Computed values

[GW (G0W0 from r²SCAN)] CdSiCl6 [R-3]: theoretical minimum direct band gap = 4.793 eV
[B1WC] BaAl2O4 [P6322], +1.5% uniaxial strain along [0001]: theoretical minimum direct band gap = 5.611 eV [lab value: unstrained BaAl2O4 (P63): band gap 5.8 eV (approximate)]
[sX-LDA] NaAgSe [F-43m]: theoretical minimum direct band gap = 0.988 eV
[HSE] Cd3BeSeTe3 [P3m1]: theoretical minimum direct band gap = 1.432 eV, reciprocal of the direction-averaged inverse hole effective mass = 0.322 m_0
[HSE] CuAg2VS3Se [Cm]: theoretical minimum direct band gap = 1.972 eV, reciprocal of the direction-averaged inverse hole effective mass = 0.911 m_0
[r²SCAN+rVV10] InAl3As2SbP [Pm], on the lattice of InGa3As2SbP: theoretical minimum direct band gap = 0.964 eV
[M06-SX] SnPb2Si13 [P-42m], +2.4% biaxial strain in the (001) plane: theoretical minimum direct band gap = 0.296 eV
[DSH] C10H20N6NiO8S2 [P-1], at 0.5 GPa: theoretical minimum direct band gap = 7.166 eV